Simulation summary

Q: What does r2SCAN give for Ce2O(AsO4)2 (Cmce)?
A: The electrons per atom (filled shells, Ce 5d) is 1.3, the band centre from the valence band top (filled shells, Ce 5d) is -2.48 eV, the electrons per atom (filled shells, Ce 4f) is 0.9, the band centre from the valence band top (filled shells, Ce 4f) is -1.00 eV, the electrons per atom (filled shells, As 4s) is 0.5 and the band centre from the valence band top (filled shells, As 4s) is -7.64 eV.

Task: estimate the r2SCAN result for MnRu3Ga2 (Cmmm, #65).
Answer: electrons per atom (filled shells, Ga 4p) 2.1 and band centre from the Fermi level (filled shells, Ga 4p) -3.79 eV

Task: estimate the r²SCAN+rVV10 result for Rb3ScU2Se6 (C2/m, #12).
Answer: electrons per atom (filled shells, Se 4p) 4.8 and band centre from the valence band top (filled shells, Se 4p) -3.41 eV

Q: What does r2SCAN give for TaPt12Sn3 (P4/mmm, #123)?
A: The electrons per atom (filled shells, Sn 5p) is 2.5 and the band centre from the Fermi level (filled shells, Sn 5p) is -5.67 eV.